Calculated properties

r²SCAN predicts that Ru5IrGa6 [Immm, no. 71] has a resistivity times mean free path along worst axis of 7.97 ×10⁻¹⁶ Ω m².
r2SCAN+rVV10 gives Sn3PS4Cl3 [R3, no. 146] a field gradient Vzz (Sn) of -14.0 ×10²¹ V/m², a field gradient's asymmetry (Sn) of 0.52, a field gradient Vzz (P) of 2.95 ×10²¹ V/m², a field gradient's asymmetry (P) of 0.00, a field gradient Vzz (Cl) of 13.3 ×10²¹ V/m² and a field gradient's asymmetry (Cl) of 0.28.
r²SCAN gives RbBaTiTaO6 [P63/mmc, no. 194] an energy of formation of -3.12 eV/atom.
r2SCAN+rVV10 predicts that non-crystalline Se-Si (29 at.% Si, balance Se) (remark: a learned potential made the glass) has a density of 3.391 g/cm³, a Young's modulus of 12.574 GPa, a mean coordination of 2.590, a mean bond length of 2.299 Å and a formation energy of -0.346 eV/atom.
HSE06 gives a random solid solution of La0.35Y0.65NbO4 [C2/c, no. 15] a theoretical band gap with spin-orbit coupling of 5.26 eV, a theoretical least direct gap of 5.37 eV and a theoretical gap bowing of 0.10 eV.
HSE06 gives calcium selenogallate [P-3m1, no. 164] a theoretical band gap of 0.82 eV.
r²SCAN gives amorphous Co76B13Zr11 (remark: a learned potential made the glass) a harmonic heat capacity (500 K) of 0.424 J/(g K) and a harmonic heat capacity (600 K) of 0.430 J/(g K).
r²SCAN predicts that a neutral Cu vacancy in Ca3Cu2Al7 [R-3m] (Cu-rich) has a defect formation energy of 0.95 eV.
r2SCAN shifted to the HSE06 gap gives NaPb2IO6 [P21/c, no. 14] a refractive index at long wavelengths of 2.11, an electronic permittivity of 4.44, a refractive index at 589 nm of 2.17, a birefringence at long wavelengths of 0.034, a birefringence at 589 nm of 0.036 and a Abbe number of 26.
r2SCAN shifted to the HSE06 gap predicts that K3Pm2SmO6 [C2/m, no. 12] has a refractive index at 589 nm (perpendicular to the ab plane) of 1.80, a refractive index at 589 nm (along a) of 1.89 and a refractive index at 589 nm (along b) of 1.89.
r²SCAN gives the (311) surface of V2O5 [C2/m] (ending in O over V and O) a tensile surface stress averaged over directions of 0.3 N/m.
r2SCAN+rVV10 with HSE06 band edges predicts that fluorine at the sulfur position in barium trisulfide [P-421m, no. 113] (site 4e at 0.18 0.68 0.48) has a unpaired electrons (charge +1) of 0.00, a unpaired electrons (charge 0) of 1 and a unpaired electrons (charge -1) of 0.00.